First-principles data

When MgCd3Se4 (P-43m) is calculated with LDA, the volume of the unit cell is 212.5 Å³ and the number of atoms in the cell is 8.
We ran r²SCAN+rVV10 on Bi₅MnLa₃ (P6₃/mcm) and found that its conventional cell volume (18 atoms) is 535.3 Å³ and its volume per atom is 29.74 Å³.
When UBi2 (P4/nmm) is calculated with r²SCAN+rVV10, the volume of the unit cell (6 atoms) is 182.1 Å³.
When MgMnCu2S4 (I-42m) is calculated with PET-OMat-S (machine-learned potential), the volume of the unit cell (16 atoms) is 308.9 Å³.
We ran PBE+D3(BJ) on epsilon-InSe (P-6m2) and found that its unit cell volume (Z = 4) is 232.2 Å³.
We ran GGA-PBEsol on tantalum diarsenide (C2/m) and found that its volume of the unit cell (12 atoms) is 212.3 Å³.
We ran MS-B86bl on brownmillerite-type dicalcium aluminate and found that its volume of the unit cell is 420.9 Å³ and its number of atoms in the cell is 36.
We ran r²SCAN+D3(BJ) on Pt₃TeS₄Se (R3) and found that its volume of the unit cell (hexagonal axes, Z = 3) is 539.8 Å³.
When RuRb₂SF₄ (P4/mmm) is calculated with HSE06+D3, the unit cell volume is 180.6 Å³, the number of formula units Z is 1 and the volume per atom is 22.57 Å³.
When BiLi₂CsBr₆ (R-3) is calculated with r²SCAN+D3(BJ), the unit cell volume (hexagonal axes, 30 atoms) is 1088 Å³.
When D019 V3Sn (P63/mmc) is calculated with GGA-PBEsol, the conventional cell volume is 120.5 Å³ and the number of atoms in the cell is 8.
We ran r²SCAN on In₃Ni₅ (Cmmm) and found that its cell volume is 222.5 Å³ and its number of atoms in the cell is 16.
We ran rev-vdW-DF2 on GaIn₂NAs₂ (P3m1) and found that its volume of the unit cell (Z = 1) is 134.3 Å³.
When SnHg₂SiP₄ (I-4) is calculated with r²SCAN, the unit cell volume is 371.6 Å³, the number of formula units Z is 2 and the volume per atom is 23.23 Å³.
When Cr₃RbS₃ (P6₃/m) is calculated with r²SCAN, the unit-cell volume (14 atoms) is 307.9 Å³ and the volume per atom is 21.99 Å³.
We ran r²SCAN+rVV10 on Al2Te2Se (Imm2) and found that its unit-cell volume (Z = 2) is 298.0 Å³.
We ran SevenNet-0 (machine-learned potential) on AgLiF₂ (Cm) and found that its cell volume is 301.2 Å³ and its number of formula units Z is 6.
When Mn₂CaCs₂Te₄ (C2/m) is calculated with GGA-PBEsol (remark: not the ground state), the unit-cell volume is 636.3 Å³ and the number of formula units Z is 2.
When Al₂Cu₂PtCoZr₂ (P-4m2) is calculated with r²SCAN, the cell volume (8 atoms) is 120.8 Å³ and the volume per atom is 15.10 Å³.
When CdI2-type silicon disulfide is calculated with BEEF-vdW, the volume of the unit cell is 58.85 Å³ and the number of atoms in the cell is 3.
We ran r²SCAN+rVV10 on NaScSnN2 (P63mc) and found that its volume of the unit cell (10 atoms) is 153.3 Å³.
We ran LDA on ZnZr2 (I4/mmm) and found that its volume of the conventional unit cell is 113.3 Å³, its number of atoms in the cell is 6 and its volume per atom is 18.88 Å³.
When InPt₄Sc₂Lu (R3m) is calculated with r²SCAN, the unit cell volume (hexagonal axes, 24 atoms) is 437.8 Å³ and the volume per atom is 18.24 Å³.
When Ti4VC2N3 (R3m) is calculated with GFN1-xTB (tight binding), the unit cell volume (hexagonal axes, 30 atoms) is 270.7 Å³ and the volume per atom is 9.023 Å³.